First-principles data

monoclinic Sr2GaGeN (space group P21/m, #11) by HSE06 → total magnetic moment 0.00 μB per formula unit
monoclinic MoB2 (space group C2/m, #12) by r2SCAN → total magnetic moment 0.00 μB per formula unit
WCr2PtC (space group P4/mmm) by SCAN → magnetic moment 0.00 μB per formula unit
cubic LaHg2MoF6 (space group Fm-3m, #225) by r²SCAN+U → total spin moment per formula unit 0.00 μB
tetragonal SrCeH4 (space group P4/mmm, #123) by PBEsol → magnetic moment 0.00 μB/formula unit
cubic NpB12 (space group Fm-3m, #225) by HISS → net magnetic moment per formula unit 3.13 μB
orthorhombic BaSr3CuO5 (space group Cmcm, #63) by r2SCAN → magnetic moment per formula unit 0.00 μB
tetragonal LiMgTa2N4 (space group I-4m2, #119) by r2SCAN → net moment 0.00 μB/formula unit
orthorhombic AlSbO4 (space group Cmm2, #35) by HSE06 → net magnetic moment per formula unit 0.00 μB
tetragonal Hf2IrCuSn2 (space group P-4m2, #115) by r2SCAN → magnetic moment 0.00 μB/formula unit
orthorhombic Rb2TiTeS2 (space group Cmcm, #63) by HSEsol → total magnetic moment per formula unit 0.00 μB
K2P4S11 (space group P1) by r²SCAN+rVV10 → total spin moment 0.00 μB/formula unit
orthorhombic YCoMnF7 (space group Pna21, #33) by r²SCAN+U → net moment 0.00 μB/formula unit
MnNiZnCd5 (space group Amm2) by r2SCAN (remark: another spin order may be lower) → magnetic moment 3.69 μB/formula unit
tetragonal MgBe2H6 (space group I-42d, #122) by r2SCAN → net moment per formula unit 0.00 μB
monoclinic TiVS4 (space group P2/m, #10) by HSE06+D3(BJ) (remark: another spin order may be lower) → magnetic moment per formula unit 1.02 μB